Computed values

petedunnite (CaZnSi2O6) was studied in Boltzmann equation in r²SCAN, where its fraction of the phonon thermal conductivity carried by interband tunneling at 300 K (r2SCAN BTE) equals 11.38 %, its lattice thermal conductivity anisotropy ratio κ_max/κ_min at 300 K (BTE, r2SCAN) equals 2.05, its lattice contribution to the thermal conductivity along the least conducting axis at 300 K, calculated by solving the BTE with the r²SCAN functional equals 3.79 W/m·K, its mean relative phonon linewidth at 300 K (r2SCAN) equals 2.0 % and its κl,avg (300 K, phonon BTE, r2SCAN) equals 5.25 W/m·K.